First-principles data

With SevenNet-0+D3(BJ) (machine-learned potential), we obtain for BiGa2O6Y [R3, No. 146] a volume of the conventional unit cell (hexagonal axes) of 353.4 Å³ and a number of atoms in the cell of 30.
With r²SCAN, we obtain for Pb2SnSr [P4/mmm, No. 123] a unit-cell volume (4 atoms) of 121.8 Å³ and a volume per atom of 30.45 Å³.
Calculations on B4Cl3FSe4 [Amm2, No. 38] with r2SCAN+D4 yield a cell volume (Z = 2) of 573.3 Å³.
With MACE-MPA-0 (machine-learned potential), we obtain for YSc3O6 [Pmn21] a volume of the unit cell (20 atoms) of 231.0 Å³.
Calculations on FeMoP2 [P63/mmc, No. 194] with r²SCAN yield a cell volume V of 107.3 Å³ and a number of atoms in the cell of 8.
With PET-MAD-S 1.6 (machine-learned potential), we obtain for SSe2TeZn4 [Cm, No. 8] a cell volume of 373.7 Å³, a number of formula units Z of 2 and a volume per atom of 23.35 Å³.
With r²SCAN, we obtain for LaNi2P2 [I4/mmm, No. 139] a volume of the unit cell (10 atoms) of 154.5 Å³.
Calculations on Al3As6B4N [R3m, No. 160] with PET-OMat-S (machine-learned potential) yield a unit-cell volume (hexagonal axes) of 704.2 Å³, a number of formula units Z of 3 and a volume per atom of 16.77 Å³.
Calculations on GaNiZr [P-62m, No. 189] with PBEsol yield a cell volume of 137.6 Å³ and a number of atoms in the cell of 9.
With r²SCAN, we obtain for MnO3Tb [Cmcm, No. 63] a unit cell volume of 220.4 Å³, a number of atoms in the cell of 20 and a volume per atom of 11.02 Å³.
Calculations on La4SbSi2 [I-42d, No. 122] with r²SCAN yield a unit cell volume (Z = 4) of 850.9 Å³.
With r²SCAN, we obtain for GaIn5P3Sb3 [P3m1, No. 156] a unit cell volume (Z = 1) of 351.4 Å³.